## cubic Cr1 H6 Rb3 in Fm-3m, neutral V<sub>Rb</sub> center (6-fold site), 40 atoms per supercell
DD-r2SCANH results
remark: doubtful
calculated widest gap near the Fermi level: 2.416 eV

## monoclinic B2 O6 Pu1 in C2
r2SCAN+rVV10 results
electrons per atom (filled shells, O 2p): 4.6
band centre from the valence band top (filled shells, O 2p): -3.08 eV

## Ba2AuSn3 in Fmmm
r2SCAN results
permittivity at 633 nm (ε1): 0.98
permittivity at 633 nm (ε2): 17

## P-4m2 AlInAs2(100) [zincblende (110)] on Pnma ThSe2(100)
r2SCAN+rVV10 results
work of separation: 0.50 J/m²
shortest distance across: 2.41 Å
interface dipole: -0.96 eV